First-principles data

MgIr2Ga (space group P4/mmm, tetragonal) / PBEsol / cell volume (4 atoms): 55.80 Å³
AgCuPdSn (space group Pmm2) / PBE / cell volume: 137.2 Å³ / number of formula units Z: 2
AuSn2S (space group R-3m, rhombohedral) / r2SCAN / cell volume (hexagonal axes): 274.6 Å³ / number of formula units Z: 3
Na3Ti2Si2O8(PO4) (space group Cc, monoclinic) / r2SCAN+rVV10 / cell volume (80 atoms): 958.4 Å³ / volume per atom: 11.98 Å³
C6H18Cl4P2W (space group P2_1/c, monoclinic) / r2SCAN+rVV10 / cell volume (62 atoms): 713.6 Å³
Mg2Cd2S3Se (space group P3m1, trigonal) / PBE / cell volume: 207.3 Å³ / number of formula units Z: 1
Pt2Mo-type MoNi2 (space group Immm) / OFR2 / cell volume (6 atoms): 71.52 Å³
hcp platinum / PBEsol / cell volume: 30.14 Å³ / number of atoms in the cell: 2
BaSrZr2O6 (space group Fm-3m) / PBE / cell volume (40 atoms): 593.7 Å³ / volume per atom: 14.84 Å³
KRb2Sn2Cl8 (space group P-1) / MACE-MPA-0 (machine-learned potential) / cell volume (13 atoms): 581.7 Å³
AlGePo (space group P-3m1, trigonal) / r2SCAN+rVV10 / cell volume: 187.3 Å³ / number of formula units Z: 2 / volume per atom: 31.22 Å³
Hg6S2SeTe3 (space group P3m1) / PBEsol / cell volume (12 atoms): 367.1 Å³ / volume per atom: 30.59 Å³
La6Ge2AsS3 (space group C2/m, monoclinic) / r2SCAN+rVV10 / cell volume (Z = 2): 671.0 Å³
CaCuScSe3 (space group P21/m) / r2SCAN / cell volume (12 atoms): 265.1 Å³
TaPtS4 (space group P2/m, monoclinic) / rev-vdW-DF2 / cell volume (6 atoms): 119.1 Å³ / volume per atom: 19.85 Å³
Ir2PtNiAl2 (space group P4mm, tetragonal) / vdW-DF3-opt1 / cell volume (Z = 1): 79.90 Å³